Calculated properties

Within r²SCAN, Ba8CuSi16 (Pm) is found to have a barium 5d density of states at the Fermi energy per eV per barium atom of 0.25, a copper 3d density of states at the Fermi energy per eV per copper atom of 0.012 and a silicon 3p density of states at the Fermi energy per eV per silicon atom of 0.099.

Within r²SCAN, tetragonal Sr<sub>2</sub>Cu<sub>4</sub>Zn<sub>3</sub>Ga (P-4m2) is found to have a strontium 4d density of states at the Fermi energy per eV per strontium atom of 0.60, a copper 3d density of states at the Fermi energy per eV per copper atom of 0.077, a zinc 3d density of states at the Fermi energy per eV per zinc atom of 0.007, a gallium 4s density of states at the Fermi energy per eV per gallium atom of 0.035 and a gallium 4p density of states at the Fermi energy per eV per gallium atom of 0.77.

tetragonal ZrRu<sub>2</sub>RhB (P4/mmm) was studied in r²SCAN, where its zirconium 4d density of states at the Fermi energy per eV per zirconium atom equals 0.052, its ruthenium 4d density of states at the Fermi energy per eV per ruthenium atom equals 0.60, its rhodium 4d density of states at the Fermi energy per eV per rhodium atom equals 0.31 and its boron 2p density of states at the Fermi energy per eV per boron atom equals 0.015.

Ra4AsBr4 (No. 12) was studied in r2SCAN+rVV10, where its radium 6d density of states at the Fermi energy per eV per radium atom equals 0.76, its arsenic 4s density of states at the Fermi energy per eV per arsenic atom equals 0.024, its arsenic 4p density of states at the Fermi energy per eV per arsenic atom equals 0.039 and its bromine 4p density of states at the Fermi energy per eV per bromine atom equals 0.030.